DFT results

compound & symmetry & case & theory & result \\
\hline
PdBi2O4 & No. 130 & temp. 300 K & r²SCAN & lattice thermal conductivity (kL) 5.1 W/m-K; isotopically pure lattice thermal conductivity 5.1 W/m-K; lattice thermal conductivity of a polycrystal with 100 nm grains 3.2 W/m-K; thermal diffusivity due to phonons 2.4 mm²/s; constant-volume heat capacity 2.16 MJ/(m³ K); anharmonic linewidth/frequency (heat-capacity-weighted, %) 2.2 \\
PtCu8 & I4/mmm & neutral Cu vacancy (next to 11 Cu and 1 Pt), 27-atom cell & r²SCAN & density of electronic states g(E) within roughly 0.4 eV on either side of the Fermi level 0.310 states/eV per atom \\
WRe3Be8 & P3m1 & - & r²SCAN & W 5d partial density of states at the Fermi level per eV per W atom 0.47; Re 5d partial density of states at the Fermi level per eV per Re atom 0.57 \\
Pu3SrK4O12 & No. 229 & - & r²SCAN & valence-band effective DOS at 300 K 3.6e+19 per cm³; splitting between the top valence band and the next same-spin band 0.26 eV; absolute VBM↑–VBM↓ separation 1.29 eV \\
TiCr2Sr3O9 & No. 5 & - & r2SCAN+U and PBEsol+U & highest longitudinal-optic (LO) polar mode frequency 815 cm-1 \\
ordered Cd0.375Zn0.625Br2 & No. 10 & - & HSE & theoretical smallest valence-to-conduction band separation at the same k-point 4.24 eV \\
ReV2 & No. 164 & - & LDA & ΔEf -0.31 eV/atom \\
Ga2Cu2NiPdZr2 & No. 115 & Al-for-Ga substitution, 1 out of 8 & GGA-PBEsol & substitution energy E_sub -0.22 eV \\
CdZn3Se4 & R3m & -2.4% biaxial strain in the (11-20) plane & HSE & out-of-plane strain ε⊥ for the (11-20) orientation 2.084 % \\
GaMgBaLiSiN4 & No. 88 & - & r2SCAN+rVV10 & bulk modulus B0 125 GPa \\
Sc2TeS2 & No. 71 & temp. 300 K & r2SCAN+rVV10 & 50% quantile of the κL-weighted phonon frequency distribution for a 100 nm grain size 89 cm-1; 90% quantile of the κL-weighted phonon frequency distribution for a 100 nm grain size 210 cm-1 \\
MoTa4 & No. 87 & - & WC & density of electronic states g(E) within roughly 0.2 eV on either side of the Fermi level 1.066 states/eV per atom \\
Sb5Se8 & No. 216 & - & r2SCAN+rVV10 & average QTAIM charge of Sb 1.04 e; average QTAIM charge of Se -0.65 e \\
RbCsSc2Se4 & P-6m2 & - & LDA & volume per atom 26.5 Å³/atom \\
SnMnAg2S4 & No. 121 & - & r²SCAN & rms displacement of Ag along c at 298 K 0.168 Å; rms displacement of Ag perpendicular to c at 298 K 0.205 Å; rms displacement of Mn along c at 298 K 0.147 Å; rms displacement of Mn perpendicular to c at 298 K 0.125 Å; rms displacement of Sn along c at 298 K 0.115 Å; rms displacement of Sn perpendicular to c at 298 K 0.112 Å \\
Ga4HgP4Se & No. 160 & temp. 600 K & r²SCAN & κL along a in a single 100 nm grain 2.4 W/m-K; b-axis κph within one 100 nm crystallite 2.4 W/m-K; lattice contribution to the thermal conductivity along c within one grain of size 100 nm 0.65 W/m-K \\
Rb3Y2NpTe6 & C2/m & - & r2SCAN+rVV10 & average QTAIM charge of Rb 0.78 e; average QTAIM charge of Y 1.89 e; average QTAIM charge of Np 1.69 e; average QTAIM charge of Te -1.30 e \\
AuRu3Y4 & No. 123 & - & r²SCAN & reflectivity at 450 nm 42 %; reflectivity at 550 nm 46 %; reflectivity at 633 nm 56 %; reflectivity at 650 nm 58 % \\
Al3CuNi2 & No. 164 & - & MACE-MPA-0 (machine-learned potential) & G_VRH 57.19 GPa; isotropic Young's modulus in the Voigt–Reuss–Hill (VRH) scheme 153.1 GPa; stiffness matrix element C11 270.2 GPa; stiffness matrix element C12 116.2 GPa; stiffness matrix element C13 87.81 GPa; stiffness matrix element C33 299.7 GPa \\
LaAu2Ga2Sn & P-3m1 & - & r²SCAN & ΔEf -0.52 eV/atom \\
VRuPd & Cmc21 & - & r²SCAN & average Bader volume of V 9.4 Å³; average Bader volume of Ru 16.8 Å³; average Bader volume of Pd 15.5 Å³ \\
AgLa3SiS7 & No. 173 & - & r²SCAN & Fröhlich polaron constant α of conduction electrons 1.94; Eb (electron polaron) 65 meV; conduction-band polaron mass 1.6 m0; valence-band Fröhlich constant 2.26; hole polaron stabilization energy 76 meV; polaron effective mass mp* (holes) 2.3 m0 \\
Cs3CmSb2O6 & No. 164 & - & r²SCAN & energy above the convex hull 0.0 meV/atom; energy of cohesion 4.40 eV/atom; volumetric mass density 5.94 g/cc; total magnetization 0.00 μB per formula unit; formation energy with SOC -2.057 eV/atom \\
PbMgBr4 & P2/m & - & r2SCAN shifted to the HSE06 gap + SOC & static refractive index n(0) 2.08; ε_inf 4.33; optical constant n at 589 nm 2.18; birefringence Δn at long wavelengths 0.153; 589 nm birefringence 0.180; V-number 15 \\